Computed values

Within r2SCAN+rVV10, KLi<sub>2</sub>AsSe<sub>4</sub> (#121) is found to have a convex hull distance ΔE<sub>hull</sub> of 0.0 meV atom⁻¹, an E<sub>coh</sub> per atom of 3.16 eV/atom and a mass per unit volume of 3.65 g/cm3.
Within r²SCAN, Sr<sub>3</sub>Sc<sub>2</sub>IrO<sub>9</sub> (#164) is found to have a convex hull distance ΔE<sub>hull</sub> of 0.0 meV atom⁻¹, an E<sub>coh</sub> per atom of 5.91 eV/atom, a mass per unit volume of 5.82 g/cm3 and an E<sub>form</sub> (SOC) of -2.843 eV/atom.
Na3Mn2PuO6 (C2/m) was studied in r2SCAN+U, where its convex hull distance ΔE<sub>hull</sub> equals 52 meV atom⁻¹ and its mass per unit volume equals 5.83 g/cm3.
Within r2SCAN+U, NaVO<sub>2</sub> (#12) is found to have a convex hull distance ΔE<sub>hull</sub> of 0.0 meV atom⁻¹ and a mass per unit volume of 4.21 g/cm3.